Al₃Sr₃Ge₂SbO₁₄ (No. 150), 600 K
functional: r²SCAN
median phonon mean free path for heat conduction: 4.2 nm
median velocity of the phonons responsible for heat conduction: 2.7 km/s
median relaxation time of heat-carrying phonons: 1.6 ps

TeSe (No. 87)
functional: r2SCAN+rVV10
CIE 1976 lightness: 81
CIELAB red-green coordinate a*: 1
CIE b*: -3
chroma (C*ab): 3

GaZrSb (No. 43)
functional: r²SCAN
CIE 1976 lightness: 78
CIELAB red-green coordinate a*: 1
CIE b*: 1
chroma (C*ab): 2

CoCrNb (No. 38)
functional: r²SCAN
ΔHf: 0.04 eV atom⁻¹

Y3NS3 (Pnma), at 300 K
functional: r²SCAN
a-axis lattice thermal conductivity of a single 100 nm grain: 1.6 W/(m K)
intragrain lattice thermal conductivity along b for a grain size of 100 nm: 4.4 W/(m K)
grain-interior phonon thermal conductivity parallel to c at 100 nm grain size: 1.3 W/(m K)

In2SnO5 (Cmcm), Sn vacancy, in the growth that favours it most
functional: r2SCAN with HSE06 band edges
E_form at the VBM (q = +3): 3.92 eV
E_form at the VBM (q = +1): 5.00 eV
E_form at the VBM (q = 0): 6.10 eV
E_form at the VBM (q = -1): 7.60 eV
E_form at the VBM (q = -2): 10.56 eV

GaCu₂S₃ (No. 9)
functional: HSE06
maximum local magnetic moment: 0.22 μB
spontaneous magnetization: 0.09 T

Cs6Au2IBr3 (C2)
functional: PET-MAD-S 1.6+D3(BJ) (machine-learned potential)
ΔHf: -1.49 eV atom⁻¹

BS₂ (No. 14), sulfur-site arsenic, 4e site (0.39, 0.74, 0.78)
functional: r2SCAN+rVV10 with HSE06 band edges
no. of unpaired e⁻ (charge +1): 0.00
no. of unpaired e⁻ (charge 0): 1
no. of unpaired e⁻ (charge -1): 0.00

monoclinic NbFeO₄ (No. 13)
functional: r2SCAN+U
K0: 202 GPa

Ni₂La₂Ge₂C (No. 12)
functional: r²SCAN
elastic constant C44: 37.1 GPa
elastic constant C55: 35.5 GPa
elastic constant C66: 54.4 GPa
elastic constant C15: -27.4 GPa
elastic constant C25: -0.2 GPa
elastic constant C35: -10.8 GPa

Ba3Pd2Ag4 (C2/m)
functional: r²SCAN
electric field gradient Vzz at Pd: 6.99 ×10²¹ V/m²
(Vxx − Vyy)/Vzz at the Pd site: 0.01
magnitude of the Pd quadrupole coupling constant: 112 MHz
highest NQR transition frequency for Pd: 33.5 MHz